Simulation summary

Sn (100)/monolayer α-In₂Se₃ (tetrahedral In down) junction by r2SCAN+rVV10 with HSE06 band edges (remark: this method failed a lab check: a barrier's change between two contacts, against spectra) => electron barrier 0.269 eV, hole barrier 1.269 eV